Simulation summary

compound & symmetry & theory & result \\
\hline
Y2Rh2In & Immm & SevenNet-l3i5 (machine-learned potential) & unit cell volume 216.4 Å³; number of atoms in the cell 10 \\
Ca2BiIO6 & R3 & r²SCAN & unit cell volume (hexagonal axes) 474.7 Å³; number of formula units Z 3 \\
Rb4Tl4SrO5 & I4/mmm & r2SCAN+rVV10 & unit cell volume (Z = 2) 748.7 Å³ \\
CsLuCdS3 & Cmcm & MACE-MPA-0 (machine-learned potential) & unit cell volume 698.4 Å³; number of formula units Z 4 \\